Computed values

triclinic MnNbF6 (011) (#2) (top layer half a layer of F, then 2 F and MnNb) was studied in r²SCAN+U, where its atom-projected moment m of the Mn atoms closest to the surface equals 4.18 μ_B and its atom-projected moment m of the Nb atoms closest to the surface equals 0.43 μ_B.

Within r2SCAN, orthorhombic La2Co3 (010) (#64) (top layer La, then Co) is found to have an atom-projected moment m of the Co atoms closest to the surface of 1.45 μ_B.

Within r2SCAN, CsCl-type TiCo (111) (top layer half a layer of Co, then Ti) is found to have an atom-projected moment m of the Co atoms closest to the surface of 0.32 μ_B.

monoclinic Ba2GdCl7 (102) (#14) (top layer 2 Cl, then Cl) was studied in r²SCAN+rVV10, where its atom-projected moment m of the Gd atoms closest to the surface equals 6.94 μ_B.

Within r2SCAN, the (0001) surface of kagome FeSn (P6/mmm) (ending in half a plane of Sn over Fe3Sn) is found to have an atom-projected moment m of the Fe atoms closest to the surface of 2.74 μ_B.

Within r2SCAN, tetragonal Co2ZnGa (112) (#139) (top layer Co2ZnGa, then Co2ZnGa) is found to have an atom-projected moment m of the Co atoms closest to the surface of 1.62 μ_B.

triclinic C5H5CoN5O3 (010) (#2) (top layer N, then H) was studied in r²SCAN+rVV10, where its atom-projected moment m of the Co atoms closest to the surface equals 2.54 μ_B.

The (100) surface of HfFe2Si2 (Pbcm) (ending in Si over Fe) was studied in r2SCAN, where its atom-projected moment m of the Fe atoms closest to the surface equals 2.12 μ_B.

Within r²SCAN+U, rhombohedral La7Mo7O30 (11-20) (#148) (top layer O, then O and La) is found to have an atom-projected moment m of the Mo atoms closest to the surface of 0.01 μ_B.

Within r2SCAN, rhombohedral Fe3AlGe (01-12) (#166) (top layer FeAl, then 2 Fe) is found to have an atom-projected moment m of the Fe atoms closest to the surface of 2.70 μ_B.

Within r²SCAN+rVV10, the (010) surface of C8H8CoN4O2S2 (P21/c) (ending in H over H and C) is found to have an atom-projected moment m of the Co atoms closest to the surface of 2.44 μ_B.

Within r²SCAN+U, orthorhombic NaCrF6 (101) (#62) (top layer 2 F (out of 3 F), then F, F (out of 3 F) and Cr) is found to have an atom-projected moment m of the Cr atoms closest to the surface of 0.84 μ_B.

monoclinic ordered Rb0.5Na3.5CoO3 (001) (#12) (top layer half a layer of Rb, then NaO) was studied in r²SCAN+U, where its atom-projected moment m of the Co atoms closest to the surface equals 2.37 μ_B.

trigonal BiRu2O6 (0001) (#162) (top layer half a layer of Bi, then 3 O) was studied in r2SCAN, where its atom-projected moment m of the Ru atoms closest to the surface equals 1.23 μ_B.

hexagonal gadolinium scandium oxide (10-11) (#194) (top layer half a layer of Gd, then 2 O) was studied in r2SCAN, where its atom-projected moment m of the Gd atoms closest to the surface equals 6.75 μ_B.

Within r2SCAN, rhombohedral MgIrF6 (01-12) (#148) (top layer half a layer of F, then 2 F and MgIr) is found to have an atom-projected moment m of the Ir atoms closest to the surface of 0.49 μ_B.

Within r2SCAN, orthorhombic MoRuP (001) (top layer Mo, then P) is found to have an atom-projected moment m of the Mo atoms closest to the surface of 0.24 μ_B.

Within r2SCAN, orthorhombic Ti4InN (010) (#63) (top layer 2 Ti, then TiInN) is found to have an atom-projected moment m of the Ti atoms closest to the surface of 0.74 μ_B.

orthorhombic CoGa2Al (110) (#63) (top layer Al, then Co) was studied in r2SCAN, where its atom-projected moment m of the Co atoms closest to the surface equals 0.40 μ_B.

Within r²SCAN+U, rhombohedral Ba2La2CoTe2O12 (01-15) (#148) (top layer LaO2, then Ba) is found to have an atom-projected moment m of the Co atoms closest to the surface of 2.55 μ_B.

Within r2SCAN, rhombohedral Mg2MnTi3S8 (0001) (#166) (top layer half a layer of Mn, then Mg) is found to have an atom-projected moment m of the Mn atoms closest to the surface of 3.73 μ_B.

Within r2SCAN, the (001) surface of Ni2Pt3Zn (P4/mmm) (ending in half a plane of Zn over Pt) is found to have an atom-projected moment m of the Ni atoms closest to the surface of 1.02 μ_B and an atom-projected moment m of the Pt atoms closest to the surface of 0.22 μ_B.

tetragonal U2Co2In (100) (#127) (top layer U, then Co) was studied in r2SCAN, where its atom-projected moment m of the U atoms closest to the surface equals 2.44 μ_B and its atom-projected moment m of the Co atoms closest to the surface equals 0.81 μ_B.

The (112) surface of YCr2SiC (Cmcm) (ending in Cr over Si) was studied in r2SCAN, where its atom-projected moment m of the Cr atoms closest to the surface equals 2.30 μ_B.